Computed values

According to r²SCAN+rVV10 with HSE06 band edges, F-43m CdSe(110) on I-42d CuInS2(110) has a valence band offset (CdSe relative to CuInS2) of -0.50 eV and a conduction band offset (CdSe relative to CuInS2) of -0.29 eV. At the r2SCAN level, NaCl-type InTe (remark: without LO-TO splitting) shows a top zone-centre optical mode of 82 cm⁻¹. At the r2SCAN level, hexagonal intermetallic YbGa2 [P6/mmm, hexagonal] shows an Yb-5d N(E_F) per eV per Yb atom of 0.52, an Yb-4f N(E_F) per eV per Yb atom of 0.90, a Ga-4s N(E_F) per eV per Ga atom of 0.013 and a Ga-4p N(E_F) per eV per Ga atom of 0.27. According to r2SCAN, tetragonal K2BaGeO4 [I-4, tetragonal] has a m*_DOS (electrons) of 0.44 m0, a 300 K effective density of conduction-band states N_C of 7.4e+18 per cm³, an energy offset of the second conduction band from the first of 2.75 eV, a m_h of 9.8 m0, a hole density-of-states effective mass of 18 m0 and an effective density of states at the valence band edge at room temperature of 1.9e+21 per cm³. At the r2SCAN level, orthorhombic intermetallic Sc2ZrRu [Immm, orthorhombic] shows an imaginary part of the interband dielectric function at 0.5 eV of 32, an imaginary part of the interband dielectric function at 0.75 eV of 24, an imaginary part of the interband dielectric function at 1 eV of 29, an imaginary part of the interband dielectric function at 1.25 eV of 25, an imaginary part of the interband dielectric function at 1.5 eV of 24 and an imaginary part of the interband dielectric function at 2 eV of 22. According to r²SCAN+rVV10, orthorhombic potassium lithium bromide KLiBr2 [Cmcm, orthorhombic] has a hull distance of 9 meV/atom, a cohesive energy per atom of 3.23 eV atom⁻¹ and a D_calc of 2.99 g/cm³. According to r2SCAN, monoclinic iridium platinum germanide IrPt3Ge4 [Pm, monoclinic] has a DOS at the Fermi level of 0.27 per eV per atom. At the r2SCAN level, tetragonal intermetallic Sc5Ni4Zn [P4/mmm, tetragonal] shows a shortest Sc–Ni bond length of 2.70 angstrom and a shortest Sc–Zn bond length of 2.88 angstrom. At the r2SCAN level, cubic strontium gallium vanadium oxide Sr2GaVO6 [Fm-3m, cubic] shows a non-SOC r2SCAN band gap of 1.72 eV. At the r²SCAN+D4 level, trigonal bismuth aluminum telluride Bi2AlTe3 [P-3m1, trigonal] shows a net spin moment of 0.00 μB/atom. According to r2SCAN, monoclinic rhodium titanium sulfide RhTi4S8 [C2/m, monoclinic] has a bulk modulus under hydrostatic loading of 76.1 GPa. At the r2SCAN level, triclinic thallium manganese gallium oxide Tl2MnGaO6 [P1, triclinic] shows a mean Bader atomic volume of thallium of 15.5 Å³, a mean Bader atomic volume of manganese of 7.9 Å³, a mean Bader atomic volume of gallium of 7.0 Å³ and a mean Bader atomic volume of oxygen of 11.6 Å³. At the r2SCAN level, Sr2Pd3Sn [R-3m] shows an unscreened Drude plasma frequency ħω_p of 3.92 eV, a smallest principal Drude plasma energy ħω_p of 3.30 eV, a lowest plasmon frequency of 10.69 eV, a Q_LSP (−ε′/ε″) at 633 nm of 0.57, a solar-weighted absorptance of an optically thick sample of 40 % and a luminous transmittance of a 10 nm thick film of 39 %. At the r²SCAN+rVV10 level, monoclinic Ta2ReSeS5 [Cm, monoclinic] shows a shortest Re–S bond length of 2.39 angstrom, a shortest Ta–S bond length of 2.45 angstrom and a shortest Re–Se bond length of 2.53 angstrom. According to r²SCAN+rVV10, orthorhombic Sc2TeS2 [Immm, orthorhombic] has an rms displacement u_rms of Sc along [100] at T = 298 K of 0.088 angstrom, a root-mean-square displacement of scandium atoms along b at 298 K of 0.083 angstrom, a Sc c-axis RMS displacement at 298 K of 0.101 angstrom, an rms displacement u_rms of Te along [100] at T = 298 K of 0.082 angstrom, a root-mean-square displacement of tellurium atoms along b at 298 K of 0.247 angstrom and a Te c-axis RMS displacement at 298 K of 0.084 angstrom. According to r²SCAN + spin-orbit coupling, tetragonal intermetallic MnNi2Al5 [I4/mmm, tetragonal] has an orbital magnetic moment of nickel with spins along c of 0.005 μ_B and an orbital moment of Ni for a-axis magnetisation of 0.002 μ_B.